Simulation summary

At the r²SCAN level, Gd5Y3O12 (I212121) shows a Λ at κ_cum/κ_L = 0.5 (r2SCAN phonon BTE, 300 K) of 142.3 nm and a Γ_4ph/Γ_total of heat-carrying phonons at room temperature (r2SCAN, BTE) of 2.1 %.
According to r²SCAN, MnCs₂Te₂ (Ibam) has a Λ at κ_cum/κ_L = 0.5 (r2SCAN phonon BTE, 300 K) of 13.7 nm and a Γ_4ph/Γ_total of heat-carrying phonons at room temperature (r2SCAN, BTE) of 13.1 %.